First-principles data

Compound	Symmetry	Case	Method	Result
Ti4SiC2	Cmcm	neutral silicon vacancy, Si-rich	r2SCAN	E_f 2.67 eV
KClO2	Cmcm	-	r2SCAN shifted to the HSE06 gap	optical absorption edge at 1 μm⁻¹ (direct transitions only) 4.94 eV; calculated optical absorption onset relative to E_g 0.97 eV; optical absorption edge at 10 μm⁻¹ (direct transitions only) 6.66 eV; α at 589 nm (direct transitions only) 0.00 per μm; ideal PCE at 0.5 μm absorber thickness (direct transitions only) 0.0 %